TaMnGaC in P63mc | r²SCAN | conventional cell volume (Z = 2): 105.9 Å³ | volume per atom: 13.24 Å³
Ca₄La in R3̄m, no. 166 | r²SCAN | conventional cell volume (hexagonal axes): 628.5 Å³ | number of formula units Z: 3 | volume per atom: 41.90 Å³
Ta2Nb2Mo3Pt in Pmmm | r²SCAN | conventional cell volume: 133.2 Å³ | number of atoms in the cell: 8
Ca2Bi2Se5 in P-3m1 | HSE | conventional cell volume: 262.7 Å³ | number of formula units Z: 1
Pb₂CdNSb in P4/mmm, no. 123 | GGA-PBEsol | conventional cell volume: 117.0 Å³ | number of atoms in the cell: 5 | volume per atom: 23.40 Å³
EuTh2As2 in R-3m | r²SCAN | conventional cell volume (hexagonal axes): 452.7 Å³ | number of atoms in the cell: 15 | volume per atom: 30.18 Å³
Sr₂RuH₆ in Fm3̄m, no. 225 | SevenNet-l3i5 (machine-learned potential) | conventional cell volume (Z = 4): 445.0 Å³ | volume per atom: 12.36 Å³
Mg₃Hg₄Se₂Te₅ in R3m, no. 160 | r²SCAN | conventional cell volume (hexagonal axes, Z = 3): 1369 Å³ | volume per atom: 32.59 Å³
ScCo₂Zn₄ in I4/mmm, no. 139 | r²SCAN | conventional cell volume (Z = 2): 193.5 Å³
ε-Cu₃Sn in Pmmn, no. 59 | PBE+rVV10L | conventional cell volume: 115.2 Å³ | number of formula units Z: 2
HfZrS₄ in C2/m, no. 12 | PBE+D3(BJ) | conventional cell volume: 259.9 Å³ | number of formula units Z: 2 | volume per atom: 21.66 Å³
TiNbGaC in P6̄m2, no. 187 | r²SCAN | conventional cell volume: 111.5 Å³ | number of atoms in the cell: 8 | volume per atom: 13.94 Å³
Mn₃Fe₂₆ in R3m, no. 160 | r²SCAN | conventional cell volume (hexagonal axes, 87 atoms): 1050 Å³
trigonal SbI₃ | revPBE (remark: it relaxed far from the starting structure) | conventional cell volume (hexagonal axes, Z = 6): 1577 Å³
PdAuInSb in P3m1, no. 156 | r²SCAN | conventional cell volume: 85.63 Å³ | number of atoms in the cell: 4
ordered Ba₀.₅Sr₀.₅ZrO₃ in Cmmm, no. 65 | GGA-PBEsol | conventional cell volume: 284.9 Å³ | number of atoms in the cell: 20
3R-La₂Ni₇ | PET-MAD-S 1.6 (machine-learned potential) | conventional cell volume (hexagonal axes, 54 atoms): 788.4 Å³
Al₂Ga₄P₃As₃ in P1, no. 1 | PET-OMat-S (machine-learned potential) | conventional cell volume (12 atoms): 266.9 Å³
ScBN₂ in P6̄2m, no. 189 | DFT-LDA | conventional cell volume (Z = 3): 121.6 Å³ | volume per atom: 10.14 Å³
chalcopyrite GaAlN₂ | PET-OMat-S (machine-learned potential) | conventional cell volume: 179.0 Å³ | number of formula units Z: 4 | volume per atom: 11.19 Å³
Mn₄Ni₅Sb₄ in P4̄3m, no. 215 | r²SCAN | conventional cell volume (13 atoms): 209.0 Å³
Gd₃GaS₆ in Cmc2₁, no. 36 | GGA-PBE | conventional cell volume: 950.0 Å³ | number of atoms in the cell: 40 | volume per atom: 23.75 Å³
Cd₅ZnS₆ in Cm, no. 8 | PET-OMat-S (machine-learned potential) | conventional cell volume (24 atoms): 601.4 Å³
Na₄PtO₄ in I4/m, no. 87 | r²SCAN | conventional cell volume (Z = 2): 234.7 Å³ | volume per atom: 13.04 Å³